Simulation summary

Crystal & Functional & Conduction-band offset (second layer minus the first layer) [eV] & Valence-band offset (first layer minus the second layer) [eV] & Calculated Eg(first layer) [eV] & Calculated Eg(second layer) [eV] \\
\hline
junction between InGaAs (In fraction 0.4375) and InAlP (In fraction 0.8125) on In₀.₃₇₅Ga₀.₆₂₅As(001) & HSE06 with spin–orbit coupling & 0.514 & 0.574 & 0.723 & 1.81 \\